* Na₂Zr₇N₁₀ (P2₁/m): r²SCAN total spin moment 0.00 μB per formula unit
* skutterudite LaRu₄P₁₂: BLYP total spin moment 0.00 μB per formula unit